r2SCAN gives UPd2Si2 (I4/mmm) an absorption cross section per particle volume (C_abs/V) for a small sphere immersed in water, 400 to 700 nm of 21 μm²/μm³ and an absorption cross section per particle volume (C_abs/V) for a small sphere immersed in water, 700 to 1350 nm of 6.0 μm²/μm³. r2SCAN+rVV10 gives C22H4F8O2 (P-1) a nearest-neighbour bond length d(C–H) of 1.08 Å, a nearest-neighbour bond length d(C–O) of 1.22 Å, a nearest-neighbour bond length d(C–F) of 1.33 Å and a nearest-neighbour C–C distance of 1.37 Å. PBEsol gives NiO (R-3m) ([1-100] axis strained uniaxially by +1.5%) a maximum local spin moment of 1.291 μ_B, an energy relative to the unstrained structure of 1.023 meV atom⁻¹ and a σ (uniaxial, tension positive) of 2.592 GPa. In the lab, unstrained NiO (rhombohedral, R-3m) shows an ordered moment of 2 μB (for Ni, neutron diffraction). r2SCAN+U+rVV10 gives Mg2FeI6 (C2/m) a nearest-neighbour bond length d(Fe–I) of 2.86 Å and a nearest-neighbour bond length d(Mg–I) of 2.91 Å. r2SCAN+rVV10 gives C15H10CsNO5 (P21) a stiffness matrix element C44 of 4.2 GPa, a stiffness matrix element C55 of 9.9 GPa, a stiffness matrix element C66 of 4.0 GPa, a stiffness matrix element C15 of -5.0 GPa, a stiffness matrix element C25 of -4.1 GPa and a stiffness matrix element C35 of -8.9 GPa. r2SCAN+rVV10 and r2SCAN predicts that TeSe5 (C2) (remark: signs depend on the cell's orientation) has a piezoelectric stress coefficient e34 of -0.09 C m⁻² and a piezoelectric stress coefficient e36 of 0.07 C m⁻². r2SCAN predicts that LaCu2Ga2 (P4/nmm) has a calculated electronic band gap of 0.00 eV. r2SCAN gives Mg (I4/mmm) a width of the hyperbolic region of 0.00 eV and an average interband ε₂ between 800 and 2500 nm of 59. r2SCAN predicts that a N–Mg defect pair (NO–MgAl) in sapphire (Al2O3) (remark: Mg_Al–N_O(-2) is lower with its parts further apart) has a (-1/-2) thermodynamic transition level above the valence band edge of 3.25 eV. r2SCAN predicts that Si(111) with a Ta2C overlayer has a specific interface energy γi of 1.25 J m-2. r2SCAN gives LaNiC (P-1) an unscreened free-electron (Drude) plasma energy of 3.43 eV, a minimum unscreened ħω_p over polarizations of 2.92 eV, a lowest volume plasmon energy Ep of 12.97 eV, a solar absorptance αs (opaque) of 54 %, a visible light transmittance of a 10 nm film of 31 % and a width of the hyperbolic region of 0.00 eV. r2SCAN+rVV10 gives a film of tetragonal V3B2(100) on rock-salt NiO(100) (remark: this method failed a lab check: work of separation) a work of separation of 3.84 J m-2. r2SCAN gives Pd3BiP (Pnma) an optical dielectric constant (real part, 633 nm) of -7.3 and a dielectric loss factor ε″ at 633 nm wavelength of 20. GFN1-xTB (tight binding) gives ordered Sn0.5Ge0.5Si2N4 (Pm) a me* of 0.99 mₑ. r2SCAN predicts that Na2LiAlP2 (Cmce) has an average Na vibrational frequency ωav of 148 cm^-1, an average Li vibrational frequency ωav of 373 cm^-1, an average Al vibrational frequency ωav of 299 cm^-1 and an average P vibrational frequency ωav of 245 cm^-1. BLYP gives Fe2BiSbO8 (Immm) ([100] axis strained uniaxially by +0.8%) a maximum local spin moment of 3.820 μ_B. HSE06 with spin–orbit coupling gives electron carriers in Ba2InO3Cl (P4/nmm) an absolute Seebeck coefficient S(T = 300 K) at doping level N = 1e+18 cm⁻³ of -371 μV K⁻¹, an absolute Seebeck coefficient S(T = 300 K) at doping level N = 1e+19 cm⁻³ of -184 μV K⁻¹ and an absolute Seebeck coefficient S(T = 300 K) at doping level N = 1e+20 cm⁻³ of -57 μV K⁻¹. vdW-DF3-opt1 gives CsMgBr3 (P63/mmc) (fixed CsMgI3 cell) a calculated electronic band gap of 3.67 eV. r2SCAN+rVV10 gives a-Sn15As50Sb5Se30 (remark: a learned potential made the glass; this method failed its lab check; its conductivities tend to be low) an AF thermal conductivity at 100 K of 0.159 W/(m K), an AF thermal conductivity at 150 K of 0.168 W/(m K), an AF thermal conductivity at 200 K of 0.172 W/(m K), an AF thermal conductivity at 250 K of 0.174 W/(m K), an AF thermal conductivity at 400 K of 0.176 W/(m K) and an AF thermal conductivity at 500 K of 0.177 W/(m K). HSE06 with spin–orbit coupling predicts that holes in MoSi2-type OsAl2 has an absolute Seebeck coefficient S(T = 300 K) at doping level N = 1e+18 cm⁻³ of 443 μV K⁻¹, an absolute Seebeck coefficient S(T = 300 K) at doping level N = 1e+19 cm⁻³ of 249 μV K⁻¹, an absolute Seebeck coefficient S(T = 300 K) at doping level N = 1e+20 cm⁻³ of 90 μV K⁻¹ and an absolute Seebeck coefficient S(T = 300 K) at doping level N = 1e+21 cm⁻³ of 43 μV K⁻¹. r2SCAN+rVV10 predicts that Rb2NaTlBr6 (P21/c) has a ΔE_hull of 6 meV atom⁻¹, an atomisation energy per atom of 2.82 eV atom⁻¹, a density of 4.40 g/cm³ and a ΔEf with SOC of -1.410 eV atom⁻¹. r2SCAN predicts that HfNi4P2 (P42/mnm) has an average Hf vibrational frequency ωav of 108 cm^-1, an average Ni vibrational frequency ωav of 202 cm^-1 and an average P vibrational frequency ωav of 332 cm^-1. r2SCAN+rVV10 gives a film of rhombohedral Bi3Se4(0001) on orthorhombic GeSe(001) (remark: this method failed a lab check: work of separation) a work of separation of 0.234 J m-2. r2SCAN+rVV10 gives C6H6CoNO3P (P-1) a ΔE_hull of 157 meV atom⁻¹, an atomisation energy per atom of 5.11 eV atom⁻¹ and a density of 2.17 g/cm³. r2SCAN predicts that V2RuB2 (Cmmm) has a density of states at the Fermi level of 0.61 per eV per atom. r2SCAN gives Sc3CuO (Pm-3m) (remark: metallic, and in good metals electrons carry most of the heat) a B/G of 1.50, a P-wave velocity VP of 6.90 km/s, a transverse acoustic velocity of 4.10 km/s, an average speed of sound of 4.54 km/s, a Debye temperature θD of 535 K and a minimum lattice thermal conductivity κ_min of 1.3 W/(m K). LDA gives InGa3Al3P7 (R3m) a calculated direct band gap of 1.246 eV. SevenNet-0 (machine-learned potential) predicts that CrNiAuPd (Pmmm) has a volume per atom of 14.5 Å3/atom. DD-RSH-CAM predicts that Al on Ge's site in α-GeSe (Pnma) has a lattice relaxation energy for hole capture by the -1 charge state of 0.33 eV, an average vibrational quantum for hole capture by a center of charge -1 of 16 meV and a PL FWHM (300 K, hole capture, initial charge -1) of 0.31 eV. r2SCAN+rVV10 predicts that a-As14Sb22Se64 (remark: a learned potential made the glass) has a cv (harmonic, 500 K) of 0.280 kJ/(kg K) and a cv (harmonic, 600 K) of 0.281 kJ/(kg K). r2SCAN predicts that Sc4Al3 (P6/mmm) has a density of 3.054 g/cm³, a mean NN distance of 2.836 Å, a lattice constant a of 5.464 Å, a cell length c of 5.483 Å and an average distance from the Sc site to its first coordination shell of 3.228 Å. r2SCAN with spin–orbit coupling predicts that Ba2TiSe2S2 (I4/mmm) (remark: The undoped crystal's own electrons and holes change the coefficient by 10 μV/K or more up to 10²⁰ per cm³ at 300 K, up to 10²⁰ at 600 K and up to 10²¹ at 900 K, and the second set's often at heavier doping and lower temperature too. Those values, of which some even have their sign reversed, hang on the overlap, and on giving electrons and holes the same relaxation time. r2SCAN can close a real gap. HSE06 gives these bands a gap of 0.36 eV) has an electrical conductivity per relaxation time σ/τ of the undoped material at 300 K of 2.5 ×10¹⁸ per Ω m s, an electrical conductivity per relaxation time σ/τ of the undoped material at 600 K of 5.5 ×10¹⁸ per Ω m s and an electrical conductivity per relaxation time σ/τ of the undoped material at 900 K of 9.3 ×10¹⁸ per Ω m s.